Calculations on BaIr3Si2 (space group P6/mmm) with r2SCAN meta-GGA yield a Vzz(Ba) of 18.7 ×10²¹ V/m², an asymmetry parameter of the electric field gradient at Ba of 0.00, a magnitude of CQ(Ba) of 107 MHz, a Ba NQR frequency ν_NQR (highest line) of 53.3 MHz, a Vzz(Si) of -2.08 ×10²¹ V/m² and an asymmetry parameter of the electric field gradient at Si of 0.00.
With r2SCAN meta-GGA, we obtain for WCrAl2 (space group P4mm) a Vzz(W) of 10.6 ×10²¹ V/m², an asymmetry parameter of the electric field gradient at W of 0.00, a Vzz(Cr) of -0.32 ×10²¹ V/m², an asymmetry parameter of the electric field gradient at Cr of 0.00, a magnitude of CQ(Cr) of 1.15 MHz and a Cr NQR frequency ν_NQR (highest line) of 0.577 MHz.
With r2SCAN+rVV10, we obtain for Sb3Te2Se2 (space group C2/m, no. 12) a Vzz(Te) of -4.56 ×10²¹ V/m², an asymmetry parameter of the electric field gradient at Te of 0.13, a Vzz(Se) of -5.19 ×10²¹ V/m² and an asymmetry parameter of the electric field gradient at Se of 0.09.
Calculations on ScRhAs (space group Pnma, no. 62) with r2SCAN meta-GGA yield a Vzz(Sc) of -1.88 ×10²¹ V/m², an asymmetry parameter of the electric field gradient at Sc of 0.61, a magnitude of CQ(Sc) of 9.98 MHz, a Sc NQR frequency ν_NQR (highest line) of 2.06 MHz, a Vzz(Rh) of 4.31 ×10²¹ V/m² and an asymmetry parameter of the electric field gradient at Rh of 0.61.
Calculations on Y2MgPd2 (space group P4/mbm, no. 127) with r2SCAN meta-GGA yield a Vzz(Pd) of 7.67 ×10²¹ V/m², an asymmetry parameter of the electric field gradient at Pd of 0.45, a magnitude of CQ(Pd) of 122 MHz and a Pd NQR frequency ν_NQR (highest line) of 35.4 MHz.
Calculations on La3Rh3Te4 (space group I-43d, no. 220) with r2SCAN meta-GGA yield a Vzz(La) of 6.25 ×10²¹ V/m², an asymmetry parameter of the electric field gradient at La of 0.00, a magnitude of CQ(La) of 31.1 MHz, a La NQR frequency ν_NQR (highest line) of 6.67 MHz, a Vzz(Rh) of -1.16 ×10²¹ V/m² and an asymmetry parameter of the electric field gradient at Rh of 0.00.
With r2SCAN+rVV10, we obtain for Be(NH3)4Cl2 (space group Pna2_1, no. 33) a Vzz(Be) of 0.047 ×10²¹ V/m², an asymmetry parameter of the electric field gradient at Be of 0.69, a magnitude of CQ(Be) of 0.061 MHz and a Be NQR frequency ν_NQR (highest line) of 0.033 MHz.
Calculations on Ca3Ga2Si4 (space group C2/m, no. 12) with r2SCAN meta-GGA yield a Vzz(Ga) of 1.06 ×10²¹ V/m², an asymmetry parameter of the electric field gradient at Ga of 0.26, a magnitude of CQ(Ga) of 4.37 MHz and a Ga NQR frequency ν_NQR (highest line) of 2.21 MHz.
Calculations on SrCaLa2Co (space group P4/mmm) with r2SCAN meta-GGA yield a Vzz(Co) of -8.65 ×10²¹ V/m², an asymmetry parameter of the electric field gradient at Co of 0.00, a magnitude of CQ(Co) of 87.9 MHz and a Co NQR frequency ν_NQR (highest line) of 18.8 MHz.
Calculations on KZnSbS3 (space group P2_1/m, no. 11) with r2SCAN+rVV10 yield a Vzz(K) of -0.76 ×10²¹ V/m², an asymmetry parameter of the electric field gradient at K of 0.18, a magnitude of CQ(K) of 1.11 MHz, a K NQR frequency ν_NQR (highest line) of 0.558 MHz, a Vzz(Zn) of 1.48 ×10²¹ V/m² and an asymmetry parameter of the electric field gradient at Zn of 0.56.
Calculations on AgAuTeSe3 (space group P2_1/m, no. 11) with r2SCAN+rVV10 yield a Vzz(Ag) of -9.90 ×10²¹ V/m², an asymmetry parameter of the electric field gradient at Ag of 0.16, a Vzz(Te) of -38.0 ×10²¹ V/m² and an asymmetry parameter of the electric field gradient at Te of 0.39.
With r2SCAN+U, we obtain for Ba3ZnPu2O9 (space group P-3m1, no. 164) a Vzz(Zn) of 0.102 ×10²¹ V/m², an asymmetry parameter of the electric field gradient at Zn of 0.00, a magnitude of CQ(Zn) of 0.302 MHz and a Zn NQR frequency ν_NQR (highest line) of 0.091 MHz.
Calculations on LaIrCuZn (space group R3m, no. 160) with r2SCAN meta-GGA yield a Vzz(La) of -10.8 ×10²¹ V/m², an asymmetry parameter of the electric field gradient at La of 0.00, a magnitude of CQ(La) of 53.6 MHz, a La NQR frequency ν_NQR (highest line) of 11.5 MHz, a Vzz(Cu) of 6.14 ×10²¹ V/m² and an asymmetry parameter of the electric field gradient at Cu of 0.00.
With r2SCAN+rVV10, we obtain for C13H11AgClN3 (space group P-1, no. 2) a Vzz(Ag) of -25.0 ×10²¹ V/m², an asymmetry parameter of the electric field gradient at Ag of 0.29, a Vzz(Cl) of 8.97 ×10²¹ V/m², an asymmetry parameter of the electric field gradient at Cl of 0.22, a magnitude of CQ(Cl) of 17.7 MHz and a Cl NQR frequency ν_NQR (highest line) of 8.93 MHz.
Calculations on BaSr3Pd8 (space group R3m) with r2SCAN meta-GGA yield a Vzz(Ba) of 0.27 ×10²¹ V/m², an asymmetry parameter of the electric field gradient at Ba of 0.00, a magnitude of CQ(Ba) of 1.52 MHz and a Ba NQR frequency ν_NQR (highest line) of 0.762 MHz.
With r2SCAN+U, we obtain for LiAc2WO6 (space group P2_1/c, no. 14) a Vzz(Li) of 0.09 ×10²¹ V/m², an asymmetry parameter of the electric field gradient at Li of 0.41, a magnitude of CQ(Li) of 0.087 MHz, a Li NQR frequency ν_NQR (highest line) of 0.045 MHz, a Vzz(Ac) of -20.2 ×10²¹ V/m² and an asymmetry parameter of the electric field gradient at Ac of 0.55.
Calculations on Rb2LiGaCl6 (space group P-3m1, no. 164) with r2SCAN+rVV10 yield a Vzz(Cl) of 12.0 ×10²¹ V/m², an asymmetry parameter of the electric field gradient at Cl of 0.18, a magnitude of CQ(Cl) of 23.6 MHz and a Cl NQR frequency ν_NQR (highest line) of 11.9 MHz.
With r2SCAN+U+rVV10, we obtain for CsYCo2Br8 (space group C2/m, no. 12) a Vzz(Co) of 0.97 ×10²¹ V/m², an asymmetry parameter of the electric field gradient at Co of 0.20, a magnitude of CQ(Co) of 9.88 MHz and a Co NQR frequency ν_NQR (highest line) of 2.11 MHz.
Calculations on Tl3In3SnI8 (space group R-3m) with r2SCAN+rVV10 yield a Vzz(Sn) of 0.055 ×10²¹ V/m² and an asymmetry parameter of the electric field gradient at Sn of 0.00.
Calculations on Hf2TiC3 (space group P-3m1, no. 164) with r2SCAN meta-GGA yield a Vzz(Hf) of 1.21 ×10²¹ V/m², an asymmetry parameter of the electric field gradient at Hf of 0.00, a magnitude of CQ(Hf) of 98.9 MHz, a Hf NQR frequency ν_NQR (highest line) of 21.2 MHz, a Vzz(Ti) of -0.43 ×10²¹ V/m² and an asymmetry parameter of the electric field gradient at Ti of 0.00.
With r2SCAN meta-GGA, we obtain for YAuIn3 (space group I4mm, no. 107) a Vzz(Y) of 5.91 ×10²¹ V/m² and an asymmetry parameter of the electric field gradient at Y of 0.00.
With r2SCAN+rVV10, we obtain for AuSb2Xe2F12 (space group P-1) a Vzz(Sb) of 10.1 ×10²¹ V/m², an asymmetry parameter of the electric field gradient at Sb of 0.10, a magnitude of CQ(Sb) of 133 MHz, a Sb NQR frequency ν_NQR (highest line) of 39.9 MHz, a Vzz(Xe) of 76.0 ×10²¹ V/m² and an asymmetry parameter of the electric field gradient at Xe of 0.08.
Calculations on La3Ge2Cl (space group Immm, no. 71) with r2SCAN meta-GGA yield a Vzz(Ge) of 1.63 ×10²¹ V/m², an asymmetry parameter of the electric field gradient at Ge of 0.09, a magnitude of CQ(Ge) of 7.72 MHz, a Ge NQR frequency ν_NQR (highest line) of 1.29 MHz, a Vzz(Cl) of 0.75 ×10²¹ V/m² and an asymmetry parameter of the electric field gradient at Cl of 0.33.
With r2SCAN+rVV10, we obtain for Ag2MgSnSe4 (space group I-42m, no. 121) a Vzz(Sn) of 1.61 ×10²¹ V/m², an asymmetry parameter of the electric field gradient at Sn of 0.00, a Vzz(Se) of 28.7 ×10²¹ V/m² and an asymmetry parameter of the electric field gradient at Se of 0.12.